Calculated properties

Ta8Ba20O39 (space group C2)
functional: r2SCAN
energy above the convex hull: 10 meV/atom
cohesive energy E_c: 6.35 eV per atom
D(E_F): 0.06 per eV per atom
bare linear specific-heat coefficient γ_b: 10.0 mJ/(mol K²)
ρ: 7.05 g/cm3
spin-orbit-corrected formation energy per atom: -3.135 eV per atom